First-principles data

We ran DFT (r2SCAN) on tetragonal CaSiN2 (calcium silicon nitride) in I-42d and found that its unit cell volume is 191.7 Å³ and its number of formula units Z is 4. We ran PET-MAD-S 1.6+D3(BJ) (machine-learned potential) on tetragonal ZnBAlS4 in I-4 and found that its conventional cell volume (14 atoms) is 258.0 Å³. When tetragonal RbYCuN2 (rubidium yttrium copper nitride) in P-4m2 is calculated with DFT (LDA), the volume of the unit cell (Z = 1) is 98.82 Å³. When half-Heusler NbRuSb in F-43m is calculated with rSCAN, the conventional cell volume (12 atoms) is 232.9 Å³. When monoclinic Co3Sb4 (cobalt antimonide) in C2/m is calculated with r²SCAN+rVV10, the volume of the unit cell (14 atoms) is 253.5 Å³ and the volume per atom is 18.11 Å³. When Sc2RuBiO6 in R3 is calculated with DFT (PBEsol), the unit cell volume (hexagonal axes, 30 atoms) is 370.8 Å³. We ran DFT (PBE) on CdMnO3 in R-3 and found that its unit cell volume (hexagonal axes, 30 atoms) is 347.1 Å³. When tetragonal intermetallic Ta5Mo4Fe in P4/mmm is calculated with DFT (r2SCAN), the conventional cell volume is 162.4 Å³ and the number of formula units Z is 1.